First-principles data

According to r²SCAN, Ni2B (C2/m) has an elastic modulus c$_{46}$ of -14.8 GPa.
At the r2SCAN+rVV10 level, C9H8N4 (P42/n) shows an elastic modulus c$_{11}$ of 15.2 GPa, an elastic modulus c$_{12}$ of 12.2 GPa, an elastic modulus c$_{13}$ of 6.4 GPa, an elastic modulus c$_{33}$ of 17.5 GPa, an elastic modulus c$_{44}$ of 4.4 GPa and an elastic modulus c$_{66}$ of 8.9 GPa.
According to r²SCAN, Sc3MgO (Cmmm) has an elastic modulus c$_{44}$ of 76.3 GPa, an elastic modulus c$_{55}$ of 76.2 GPa and an elastic modulus c$_{66}$ of 36.7 GPa.
At the r²SCAN level, Fe5CoGe6 (P2/m) shows an elastic modulus c$_{44}$ of 61.5 GPa, an elastic modulus c$_{55}$ of 83.5 GPa, an elastic modulus c$_{66}$ of 58.7 GPa, an elastic modulus c$_{15}$ of -4.5 GPa, an elastic modulus c$_{25}$ of 1.2 GPa and an elastic modulus c$_{35}$ of 12.9 GPa.